Simulation summary

* In(O2)F4 (space group C2/m): r2SCAN+rVV10 net magnetic moment μ 0.0 μB/atom
* Li4CrNbW2O12 (space group P1): r2SCAN+U shifted to the HSE06 gap refractive index at 589 nm at 47° to the c axis 2.29, principal refractive index at 589 nm (26° from a) 2.31, refractive index at 589 nm at 44° to the c axis 2.33
* SrRh2Cu (space group R3m): r²SCAN cell volume per atom 21 Å³ per atom
* Mg(0001) on a Sr-terminated SrHfO3(010) substrate: r2SCAN+rVV10 (remark: this method failed a lab check: a work of adhesion's change between two substrates) work of separation W_sep 0.74 J m-2, work of adhesion (capped at twice the metal surface energy) 0.74 J m-2, angle of contact 83 °
* MnTaS4 (space group C2/m): r2SCAN+rVV10 resistivity–mean free path product along the worst axis 119 ×10⁻¹⁶ Ω m², spin polarization P of the electric current 55 %
* AgSn2 (space group I4/mcm): GGA-PBEsol near-Fermi-level density of states (DOS, window half-width ≈ 0.2 eV) 0.404 states/eV per atom, Drude ħω_p (rms average over x, y and z) 7.174 eV, basal-plane Drude plasma energy ħω_p 7.098 eV, intraband plasma frequency ωp (E ∥ c) 7.324 eV, direction-averaged ρλ 10.39 10⁻¹⁶ Ω m², ρλ perpendicular to the c-axis 10.54 10⁻¹⁶ Ω m²
* OsC3O3Cl2 (space group C2/m): r2SCAN+rVV10 shifted to the HSE06 gap refractive index at 589 nm at 39° to the c axis 1.92, n (E ∥ b, λ = 589 nm) 1.94, principal refractive index at 589 nm (24° from a) 2.02
* F-43m InSb(111)A on P41212 TeO2(100), fit 2: r2SCAN+rVV10 work of separation W_sep 0.565 J m-2, minimum distance across the interface d_min 2.21 angstrom, interface dipole 0.157 eV
* K2PdH4 (space group I4/mmm), at 300 kelvin: r²SCAN third-order force as a percentage of the second-order force for classical thermal displacements 24, Γ_4ph as a percentage of Γ_total for heat-carrying phonons 16, percentage of lattice thermal conductivity from wave-like tunnelling 7
* ScInTe3 (space group Cmc21), (010) surface plane, top layer Te, then Te and In, from the bulk band edges: r2SCAN+rVV10 surface electron affinity 4.6 eV
* CaS(100)/SrF2(110): r2SCAN+rVV10 with HSE06 band edges Ev(film) - Ev(substrate) 5.15 eV, Ec(film) - Ec(substrate) -0.520 eV
* Pd (space group R-3m): r²SCAN bare conduction-electron plasma energy Ep 6.16 eV, lowest principal unscreened plasma frequency 5.52 eV, energy of the lowest plasmon mode 7.89 eV, Q_LSP (−ε′/ε″) at 633 nm 0.74, solar energy absorption of an opaque layer 26 %, visible light transmittance of a 10 nm film 21 %; vs lab value: Pd (Fm-3m): plasma energy = 5.5 eV
* gamma-InSe (space group R3m): r2SCAN+rVV10 mass-specific heat capacity at room temperature 0.248 kJ/(kg K)
* CrRu on amorphous Al2O3: r2SCAN with HSE06 band edges (remark: a learned potential made the glass; doubtful) p-type Schottky barrier height 4.14 eV
* TiOsP (space group P-62m): PBEsol + spin-orbit coupling temperature coefficient of resistivity at room temperature 0.36 % per K, volume resistivity at 77 K 33 μΩ·cm, ρ_wire (8 nm, 300 K, best of three axes) 90 μΩ·cm, current-weighted average electron MFP ⟨ℓ⟩ at room temperature 0.96 nm, Drude momentum relaxation time at room temperature 3.6 fs, carrier thermal conductivity at room temperature according to the Wiedemann–Franz law 3.9 W/(m·K)
* Y5MgAl4 (space group P4/mmm): r²SCAN bare conduction-electron plasma energy Ep 2.95 eV, lowest principal unscreened plasma frequency 2.15 eV, energy of the lowest plasmon mode 13.17 eV, Q_LSP (−ε′/ε″) at 633 nm 0.11, solar energy absorption of an opaque layer 42 %, visible light transmittance of a 10 nm film 18 %
* PdZrMoSe6 (space group Cm), neutral Se vacancy (site 5 of 6), 27-atom cell: r2SCAN+rVV10 mean outward displacement of first-shell atoms from the defect site 0.077 angstrom, largest displacement magnitude among host-lattice atoms 0.197 angstrom
* CdClI (space group P21/m), nanosheet, thickness 1 layer: r2SCAN+D3(BJ) cleavage energy Ecl 0.2 J m-2
* AgCrF4 (space group Pmna): r2SCAN+U electron mass parallel to the c-axis 1.4 m0, a-axis electron effective mass 1.6 m0
* Y4AlSe2S (space group P2/m): r²SCAN ħω_p 3.50 eV, Fermi-surface rms average of vF 5.73 ×10⁵ m/s, ρ0 × λ 24.6 ×10⁻¹⁶ Ω m², ħω_p,min 3.16 eV, maximum plasma frequency 4.03 eV, ρλ product along the best axis 20.3 ×10⁻¹⁶ Ω m²
* BiAlS3 (space group Ama2): r2SCAN shifted to the HSE06 gap + spin-orbit coupling static index of refraction (electronic only) 2.71, high-frequency dielectric constant ε∞ 7.33, refractive index n (λ = 589 nm) 3.09, long-wavelength birefringence 0.090, optical anisotropy Δn (589 nm) 0.149, optical absorption edge at 1 μm⁻¹ (direct transitions only) 2.36 eV
* SiH (space group P-3m1): r2SCAN+rVV10 ab-plane effective electron mass 0.22 m0, electron mass parallel to the c-axis 1.9 m0
* Li2In (space group Cmcm): r²SCAN root-mean-square Fermi velocity 0.91 ×10⁶ m/s, ω_log 14 meV, coupling-weighted RMS phonon energy 22 meV, electron-phonon coupling constant λ times mean square phonon energy 190 meV², phonon energy at 50% of the integrated e-ph coupling strength λ 13 meV, energy of the highest-frequency phonon mode 45 meV
* Y6CO5 (space group C2/m): r²SCAN resistivity–mean free path product along the worst axis 14.1 ×10⁻¹⁶ Ω m²
* SrCaAu2Zn (space group Imm2): LDA near-Fermi-level density of states (DOS, window half-width ≈ 0.2 eV) 0.448 states/eV per atom
* La2Pt2Ag3 (space group C2/m): r²SCAN (remark: metallic, and in good metals electrons carry most of the heat) K/G 3.58, longitudinal wave velocity 3.43 km s⁻¹, transverse speed of sound 1.55 km s⁻¹, average elastic wave velocity vm 1.75 km s⁻¹, θ_Debye 185 K, κL,min 0.46 W/(m·K)
* C13H15ClMoO3 (space group P-1): r2SCAN + spin-orbit coupling hole-band spin splitting 0.00 meV, linear spin-splitting coefficient for holes 0.00 eV Å, spin-splitting energy ΔE (CB) 0.00 meV, coefficient α of the linear-in-k spin splitting in the conduction band 0.00 eV Å
* Ag2GaAlS4 (space group I-4), substitutional chromium on the gallium site (Cr(Ga)), at the chemical potential limit most favorable to the defect: r2SCAN with HSE06 band edges formation energy (EF = Eg/2) 1.22 eV
* Y5BTe4 (space group I4): r2SCAN+rVV10 imaginary part of the interband dielectric function at 0.5 eV 8.0, imaginary part of the interband dielectric function at 0.75 eV 3.0, imaginary part of the interband dielectric function at 1 eV 2.4, imaginary part of the interband dielectric function at 1.25 eV 2.6, imaginary part of the interband dielectric function at 1.5 eV 6.3, imaginary part of the interband dielectric function at 2 eV 5.5
* SrMgPt2Zn (space group I-4m2): r²SCAN bulk modulus B0 87 GPa
* Ca24Co5InO36 (space group P-3): HSE (remark: the magnetic order is undecided) net magnetic moment μ 0.1 μB/atom
* V6SiC4 (space group Cmcm): r²SCAN surface energy of the most stable facet and termination in the C-rich limit 2.34 J m-2, work function of the most stable termination of the lowest-energy surface in the C-rich limit 4.80 eV